Compound	Space group	System	Functional	Splitting of the conduction edge between the spins by G0W0 from r2SCAN with spin-orbit coupling [eV]	Margin from the conduction edge up to the lowest empty d level by G0W0 from r2SCAN with spin-orbit coupling [eV]
CrMgO<sub>4</sub>V	Imma	start: r²SCAN	spin-polarised G0W0 from r2SCAN (with PBEsol+U's spin-orbit coupling added)	1.00	0.00